Calculated properties

Formula & Symmetry & Theory & Result \\
\hline
Ba$_2$SbSnP & P2$_1$/m, No. 11 & r2SCAN & cell volume 381.4 Å³; number of formula units Z 2 \\
LiMg$_3$InO$_5$ (lithium magnesium indium oxide) & Cmcm, No. 63 & r2SCAN+rVV10 & unit-cell volume 390.4 Å³; number of atoms in the cell 40 \\
rock-salt rubidium fluoride & - & RPBE & conventional cell volume 207.9 Å³; number of atoms in the cell 8 \\
In2TiCl6 & P-3m1 & rev-vdW-DF2 & conventional cell volume 231.3 Å³; number of formula units Z 1 \\
SrZnTeO$_5$ & C2/c, No. 15 & HISS & cell volume (32 atoms) 429.6 Å³; volume per atom 13.42 Å³ \\
ordered LiTa$_{0.5}$Nb$_{0.5}$O$_3$ & R3, No. 146 & PBE & unit cell volume (hexagonal axes) 325.5 Å³; number of atoms in the cell 30; volume per atom 10.85 Å³ \\
hexagonal Na3Bi & P63/mmc & PET-OMat-S (machine-learned potential) & cell volume V 255.3 Å³; number of atoms in the cell 8 \\
RaGeO$_3$ & P6$_3$/mmc, No. 194 & r2SCAN & unit cell volume (10 atoms) 148.7 Å³ \\
W-Ta-Mo compound W$_2$TaMo & Ama2, No. 40 & PET-OMat-S (machine-learned potential) & volume of the unit cell (16 atoms) 269.6 Å³ \\
CdH$_2$ (cadmium hydride) & Fm$\bar{3}$m, No. 225 & r2SCAN+D3(BJ)-ATM & unit cell volume (12 atoms) 127.7 Å³ \\
BaCa2MgAg4 & R-3m & r2SCAN & cell volume (hexagonal axes, 24 atoms) 655.7 Å³ \\
ordered Rb$_{1.5}$Na$_{1.5}$As & R$\bar{3}$m, No. 166 & N12-SX & unit cell volume (hexagonal axes) 875.1 Å³; number of atoms in the cell 24 \\